Simulation summary

Gd₃GaO [Pm3̄m], -3.6% uniaxial strain along [001], other dimensions held by MACE-MPA-0 (machine-learned potential) (remark: not the ground state; without LO-TO splitting) → top optical phonon 417 cm⁻¹